Computed values

Rb₂PdAsP (P2₁/m, No. 11) / r2SCAN / shortest distance from P to its first shell of neighbours: 2.290 Å / longest distance from P to its first shell of neighbours: 2.404 Å